{"compound": "lanthanum platinum germanide La3PtGe2", "space_group": "Pnma, No. 62", "method": "r²SCAN", "Bader partial charge averaged over La sites [e]": 1.39, "Bader partial charge averaged over Pt sites [e]": -1.47, "Bader partial charge averaged over Ge sites [e]": -1.35}
{"compound": "InAsSb (Sb content 11.1%)", "space_group": "F-43m, No. 216", "system": "random substitutional alloy", "method": "r2SCAN+rVV10", "V/N [Å3/atom]": 28.8}
{"compound": "ZnGePAs (0 1 0)", "space_group": "Cc, No. 9", "system": "film thickness 11.8 Å", "method": "PET-MAD-S 1.6 (machine-learned potential)", "surface energy γ [J/m2]": 0.78}
{"compound": "radium rhenium oxide Ra3Re2O9", "space_group": "R-3m, No. 166", "method": "r²SCAN", "formation enthalpy [eV atom⁻¹]": -2.42}
{"compound": "Si7C5", "space_group": "Pmc21, No. 26", "method": "HSE", "computed bandgap [eV]": 0.00}
{"compound": "barium oxide BaO4", "space_group": "P2/m, No. 10", "method": "LDA", "computed bandgap [eV]": 0.00}
{"compound": "ZrP2S8 (0 0 1)", "space_group": "P-4n2, No. 118", "system": "terminated by S over half a plane of S, P and S", "method": "r2SCAN+rVV10", "mean of the two principal surface stresses (tension positive) [N/m]": -0.1}
{"compound": "YMg3AsP2", "space_group": "P21/m, No. 11", "method": "r2SCAN+rVV10", "total magnetic moment per atom [μB per atom]": 0.00}
{"compound": "potassium manganese oxide KMn2O4", "space_group": "P-1, No. 2", "method": "r2SCAN+U", "AFM ordering temperature (TN) [K]": 61, "molecular-field ordering temperature [K]": 188, "Weiss temperature θW [K]": -20, "bandwidth of spin-wave excitations [meV]": 40, "maximum magnon velocity [km s⁻¹]": 3.4}
{"compound": "silver bismuth sulfide AgBiS2", "space_group": "R-3m, No. 166", "system": "missing Ag atom", "method": "r2SCAN with HSE06 band edges", "E(0/-) - E_VBM [eV]": 0.00, "E_CBM - E(0/-) [eV]": 1.11}
{"compound": "cesium silver plutonium chloride Cs3Ag2PuCl8", "space_group": "C2/m, No. 12", "method": "HSE", "computed bandgap [eV]": 3.49}
{"compound": "As2Se3", "space_group": "C2/m, No. 12", "system": "Se self-interstitial", "method": "r2SCAN+rVV10 with HSE06 band edges", "remark": "further charges may be stable", "E(2+/+) - E_VBM [eV]": 0.06, "E_CBM - E(2+/+) [eV]": 1.00, "E(+/0) - E_VBM [eV]": 0.13, "E_CBM - E(+/0) [eV]": 0.93}